Calculated properties

Y$_2$FeCuC (P4/mmm)
functional: r2SCAN
bare Drude plasma energy: 2.77 eV
lowest plasmon energy: 13.90 eV
solar absorptance of an opaque sample: 50 %
T$_{vis}$ of a 10 nm film: 29 %
hyperbolic bandwidth: 0.00 eV
average imaginary part of the interband relative permittivity (800–2500 nm): 23

Ba$_5$V$_3$O$_{12}$Cl apatite
functional: r2SCAN
electron effective mass m$_n$* (density of states): 17 m₀
effective density of states in the conduction band at 300 K: 1.7e+21 cm^-3
spacing of the two lowest CBs: 0.00 eV
m$_h$: 15 m₀
valence band DOS mass: 8.2 m₀
valence-band effective DOS at 300 K: 5.9e+20 cm^-3

ordered Zr$_{0.5}$Ti$_{0.5}$Se$_{1.5}$Te$_{0.5}$ (P3m1)
functional: r²SCAN+rVV10
lowest zone-centre optic mode frequency (negative when imaginary): 25.02 cm-1

In$_2$AlN$_2$As (Cm)
functional: r2SCAN
D$_{calc}$: 5.888 g/cm3
avg. NN distance r$_{NN}$: 2.095 angstrom
cell parameter a: 12.15 angstrom
unit-cell parameter b: 3.544 angstrom
cell length c: 5.093 angstrom
lattice parameter β (conventional cell): 112.4 °

BiSCl (P3m1)
functional: rev-vdW-DF2
lowest zone-centre optic mode frequency (negative when imaginary): 100.8 cm-1
Tr(κ$_L$)/3 at 300 K: 3.007 W m⁻¹ K⁻¹
lattice thermal conductivity perpendicular to the c axis at 300 K: 3.994 W m⁻¹ K⁻¹
c-axis lattice thermal conductivity at 300 K: 1.034 W m⁻¹ K⁻¹
average κ$_L$ at 300 K (isotopically pure): 3.016 W m⁻¹ K⁻¹

Ta6MnRu (I4/mmm)
functional: r2SCAN
volume per atom: 16.5 Å³ per atom

KLuCr2O8 (P-3m1)
functional: HSE06
calculated E$_{gap}$: 3.97 eV

La$_2$O$_3$, N hopping between interstitial positions, hexagonal, q = -3
functional: RPA+ on HSE06's orbitals
remark: this method missed its lab check
E$_{mig}$ (within the (0 0 1) plane): 1.50 eV

TaRuVN$_3$ (P3)
functional: MS2
density of states within about 0.4 eV of the Fermi energy: 0.496 states/eV per atom

Ti3NiS6 (R-3)
functional: GFN1-xTB (tight binding)
remark: doubtful: it relaxed to a cell whose proportions differ from the given one's by over 8%
calculated E$_{gap}$: 0.00 eV
observed: Ni0.3333TiS2 (alloy): band gap 0 eV (a metal, no gap)

PaAs$_2$ (P4/nmm)
functional: r2SCAN
occupied As 4p band centre relative to E$_F$: -3.06 eV

Sr$_2$ScZn$_3$Sn$_4$ (P-4m2)
functional: r2SCAN
Sc quadrupolar coupling constant C$_Q$ (absolute value): 9.30 MHz
Sc NQR frequency ν$_{NQR}$ (highest line): 1.99 MHz

FeIn$_2$TeO$_8$ (Cmmm), evaluated at temperature T = 300 K
functional: r²SCAN+U
median heat-carrier MFP: 28 nm
median phonon group velocity (heat-carrying modes): 3.6 km/s
median lifetime of heat-carrying phonons: 6.9 ps

Ca2Au4GaAl3 (P-4m2)
functional: r2SCAN
DOS(E$_F$): 0.38 per eV per atom

SiBr$_3$ (C2/m)
functional: r²SCAN+rVV10 shifted to the HSE06 gap
refractive index at 589 nm normal to the ab plane: 1.80
real part of the refractive index for E ∥ a at 589 nm: 1.92
b-axis refractive index at 589 nm: 1.92

β-Si$_3$N$_4$, Ce replacing Si
functional: HSE06
full width at half maximum of the emission band at 300 K for hole capture at charge -1: 0.65 eV